First-principles data

We ran DFT (r2SCAN) on BaMg2NiGa (P4/mmm) and found that its colour CIELAB (L*) is 78, its colour CIELAB (a*) is -3, its colour CIELAB (b*) is -3 and its colour CIELAB (C*) is 4.
We ran DFT (r2SCAN) on TaV2Fe3 (P4/mmm) and found that its colour CIELAB (L*) is 76, its colour CIELAB (a*) is 3, its colour CIELAB (b*) is -1 and its colour CIELAB (C*) is 3.
We ran DFT (r2SCAN) on Hf2Zr2Pd (C2/m) and found that its colour CIELAB (L*) is 79, its colour CIELAB (a*) is 2, its colour CIELAB (b*) is 4 and its colour CIELAB (C*) is 4.
When MoZn6 (Fm-3m) is calculated with DFT (r2SCAN), the colour CIELAB (L*) is 71, the colour CIELAB (a*) is 0.00, the colour CIELAB (b*) is 0.00 and the colour CIELAB (C*) is 0.00.
When Ti2NiIr (Fmmm) is calculated with DFT (r2SCAN), the colour CIELAB (L*) is 74, the colour CIELAB (a*) is 2, the colour CIELAB (b*) is -6 and the colour CIELAB (C*) is 6.
When BaRuAgP (P4/nmm) is calculated with DFT (r2SCAN), the colour CIELAB (L*) is 71, the colour CIELAB (a*) is 2, the colour CIELAB (b*) is 9 and the colour CIELAB (C*) is 9.
We ran DFT (r2SCAN) on Hf3Rh2PdGaAl2 (Amm2) and found that its colour CIELAB (L*) is 78, its colour CIELAB (a*) is 1, its colour CIELAB (b*) is 0.00 and its colour CIELAB (C*) is 1.
When Ti4RhN2 (Cmcm) is calculated with DFT (r2SCAN), the colour CIELAB (L*) is 77, the colour CIELAB (a*) is 3, the colour CIELAB (b*) is 5 and the colour CIELAB (C*) is 6.
When RhSnBi (F-43m) is calculated with DFT (r2SCAN), the colour CIELAB (L*) is 80, the colour CIELAB (a*) is 0.00, the colour CIELAB (b*) is 13 and the colour CIELAB (C*) is 13.
When Ca3Mg3Ga8 (Immm) is calculated with DFT (r2SCAN), the colour CIELAB (L*) is 82, the colour CIELAB (a*) is 0.00, the colour CIELAB (b*) is -4 and the colour CIELAB (C*) is 4.
We ran DFT (r2SCAN) on Ta4GaC2S (P-6m2) and found that its colour CIELAB (L*) is 77, its colour CIELAB (a*) is 9, its colour CIELAB (b*) is 5 and its colour CIELAB (C*) is 10.
We ran r2SCAN+U on quadruple perovskite Cu3Mn4ThO12 and found that its colour CIELAB (L*) is 48, its colour CIELAB (a*) is 1, its colour CIELAB (b*) is -9 and its colour CIELAB (C*) is 9.